Simulation summary

According to r²SCAN, La3PtSn3 in C2/m has a La 5d projected DOS at the Fermi level (states/eV per La atom) of 0.75, a La 4f projected DOS at the Fermi level (states/eV per La atom) of 0.060, a Pt 5d projected DOS at the Fermi level (states/eV per Pt atom) of 0.16, a Sn 5s projected DOS at the Fermi level (states/eV per Sn atom) of 0.019 and a Sn 5p projected DOS at the Fermi level (states/eV per Sn atom) of 0.25.
According to r²SCAN, Ho2O2Se in P-3m1 has a static relative permittivity of 13.2.